First-principles data

With MACE-MPA-0 (machine-learned potential), we obtain for W4MoC5 in Cm a lowest optical-branch frequency at the BZ center (negative for an imaginary mode) of 117.3 cm^-1.
With r²SCAN+rVV10, we obtain for KLiSiF₆ in P312, trigonal a D_calc of 2.62 g/cm³, an energy above the convex hull of competing phases of 21 meV/atom and an E_coh of 4.83 eV/atom.
Calculations on Li₃As in Fm3̄m, cubic (at the lattice parameters of Li₃Sb) with DFT (PBEsol) yield a calculated VBM–CBM gap of 1.0 eV.
Calculations on Nb₂CGa MAX phase in P6₃/mmc, hexagonal with MACE-MPA-0 (machine-learned potential) yield a cell volume per atom of 15 Å3/atom.
Calculations on Si2B3O4N3 in Cm with DFT (r2SCAN) yield a formation energy of -2.2 eV/atom.
With DFT (PBE), we obtain for FeBeB₄ in F4̄3m, cubic a net magnetic moment μ of 0.0 μ_B/atom.
Calculations on GaAlN₂ in P3m1, trigonal (biaxially strained by +1.2% in the (0001) plane) with HSE06@PBE yield a calculated VBM–CBM gap of 3.8 eV.
With revPBE, we obtain for TaMo in P4/nmm, tetragonal ((2+2) SL) a DOS within ~0.4 eV of EF of 0.622 states/eV per atom.